Computed values

With PET-OMAD-S (machine-learned potential), we obtain for CuInS2 in R3m a lowest Γ-point phonon frequency excluding acoustic modes (imaginary reported as negative) of 38.18 cm⁻¹, a coefficient of linear expansion at room temperature averaged over the three principal axes of 8.319 ppm/°C, a basal-plane linear expansion coefficient α_⊥ at room temperature of 5.967 ppm/°C, a linear thermal expansion coefficient parallel to the c axis at room temperature of 13.02 ppm/°C, a Grüneisen constant γ at room temperature of 0.900 and a molar heat capacity at constant pressure and 300 K of 92.64 J/(mol K).

Calculations on monoclinic BiSb3Se6 in P21/m with r2SCAN+rVV10 yield a vibrational entropy S_vib at T = 50 K of 87 J/(mol K), a vibrational entropy S_vib at T = 100 K of 201 J/(mol K), a vibrational entropy S_vib at T = 200 K of 353 J/(mol K), a vibrational entropy S_vib at T = 298 K of 449 J/(mol K), a vibrational entropy S_vib at T = 600 K of 620 J/(mol K) and a vibrational entropy S_vib at T = 1000 K of 747 J/(mol K).

Calculations on Mn3ZnN in P21/m with r2SCAN yield a convex hull distance ΔE_hull of 29 meV atom⁻¹, an E_coh of 3.52 eV atom⁻¹, a density of states at the Fermi level of 0.57 per eV per atom, a γ_band of 6.70 mJ/(mol K²) and a volumetric mass density of 6.57 g/cm³.

With r2SCAN, we obtain for tetragonal VMnGa2 in P4/mmm a convex hull distance ΔE_hull of 54 meV atom⁻¹, an E_coh of 3.64 eV atom⁻¹, a density of states at the Fermi level of 0.35 per eV per atom, a γ_band of 3.32 mJ/(mol K²) and a volumetric mass density of 7.36 g/cm³.